crystal & symmetry & case & functional & adsorption energy of H by RPBE [eV] & adsorption energy of CO by RPBE [eV] & adsorption energy of H less that of CO by RPBE [eV] \\
\hline
GaNi$_{4}$La$_{2}$Si$_{3}$ & P$\bar{4}$m2 & (112)-oriented surface & RPBE & -0.40 & -1.48 & 1.08 \\